DFT results

## Ni8N (space group Fm-3m), spins alternating (111) planes
RPA@PBEsol results
remark: doubtful: it includes the strain energy of another functional's geometry
energy relative to the ferromagnetic start: 4.07 meV per Ni atom